half-Heusler NiZnSb, interstitial hydrogen (Hᵢ) / r²SCAN / H–host binding energy for a single guest atom: -0.78 eV / V(host + one H atom) − V(host): 5.7 Å3 / total magnetic moment of the cell with one extra H atom relative to the pristine cell: 0.00 μB
UNiSi2 (Cmcm), interstitial H / r²SCAN / H–host binding energy for a single guest atom: -0.02 eV / V(host + one H atom) − V(host): 0.7 Å3 / total magnetic moment of the cell with one extra H atom relative to the pristine cell: 0.06 μB
BaNiGe (Pnma, No. 62), interstitial hydrogen (Hᵢ) / r²SCAN / H–host binding energy for a single guest atom: 0.24 eV / V(host + one H atom) − V(host): 4.7 Å3 / total magnetic moment of the cell with one extra H atom relative to the pristine cell: 0.00 μB
Nb₂Mo₇RuB₁₀ (P1, No. 1), interstitial hydrogen (Hᵢ) / r²SCAN / H–host binding energy for a single guest atom: -1.10 eV / V(host + one H atom) − V(host): 3.0 Å3 / total magnetic moment of the cell with one extra H atom relative to the pristine cell: 0.00 μB